Calculated properties

CaSc2S4 (Pnma); DFT (r2SCAN); density ρ 2.95 g/cm3; ΔE vs. competing phases -4 meV/atom; cohesive energy of the solid 5.41 eV per atom